First-principles data

We ran DFT (PBE) on tetragonal CrLaKO$_4$ [I4mm] and found that its unit cell volume is 186.4 Å³ and its number of formula units Z is 2.
When trigonal Mg$_2$LaP$_2$ [P-3m1] is calculated with r2SCAN meta-GGA, the unit cell volume (Z = 1) is 111.7 Å³.
We ran r2SCAN meta-GGA on rhombohedral TaTiN$_2$ [R-3m] and found that its unit cell volume (hexagonal axes) is 120.8 Å³, its number of atoms in the cell is 12 and its volume per atom is 10.07 Å³.
We ran r²SCAN+SOC on tetragonal PtVHf$_2$ [P4/mmm] and found that its unit cell volume (Z = 1) is 70.59 Å³.
When high quartz (SiO$_2$) is calculated with r2SCAN meta-GGA, the unit cell volume is 122.8 Å³ and the number of formula units Z is 3.
When Y3InN4 [R-3m] is calculated with r2SCAN meta-GGA, the unit cell volume (hexagonal axes, 24 atoms) is 338.9 Å³.
When orthorhombic AlZr$_3$N [Cmcm] is calculated with DFT (PBE), the unit cell volume is 351.0 Å³ and the number of formula units Z is 4.
When SrY2IrPt [Pmmn] is calculated with r²SCAN+rVV10, the unit cell volume (Z = 4) is 550.0 Å³.
When monoclinic Sc$_4$Te$_3$Se [C2/m] is calculated with DFT (PBEsol), the unit cell volume (32 atoms) is 745.5 Å³.
When RaPdTl [C2/m] is calculated with r2SCAN meta-GGA, the unit cell volume is 368.3 Å³, the number of formula units Z is 4 and the volume per atom is 30.69 Å³.
We ran DFT (PBEsol) on tetragonal CuCoLi$_2$O$_4$ [I-4m2] and found that its unit cell volume (Z = 2) is 130.5 Å³ and its volume per atom is 8.158 Å³.
We ran r²SCAN+rVV10 on Ni2TiMgSb2 [I-42d, #122] and found that its unit cell volume is 418.6 Å³ and its number of formula units Z is 4.
When NbWOs6 [P-3m1] is calculated with PET-OMat-S (machine-learned potential), the unit cell volume (16 atoms) is 240.6 Å³ and the volume per atom is 15.04 Å³.
We ran r²SCAN+rVV10 on rhombohedral SiAs [R3m] and found that its unit cell volume (hexagonal axes) is 274.1 Å³ and its number of formula units Z is 6.
We ran optB88-vdW on rhombohedral AlIrF$_6$ [R-3] and found that its unit cell volume (hexagonal axes) is 268.0 Å³ and its number of atoms in the cell is 24.
When Sc3In2N5 [C2/m] is calculated with DFT (PBE), the unit cell volume (20 atoms) is 241.7 Å³.